Calculated properties

- Mg2CoZn3 (space group R-3m): PBEsol+DMFT linear specific heat coefficient γ 10.020 mJ/(mol K²)
- La-Rh-Li compound LaRh2Li4 (space group No. 139): PBEsol+DMFT linear specific heat coefficient γ 14.896 mJ/(mol K²)